Simulation summary

r2SCAN run on FePt₃Cu₂ [Cmmm, No. 65] finished: largest spin moment within a sphere = 3.47 μB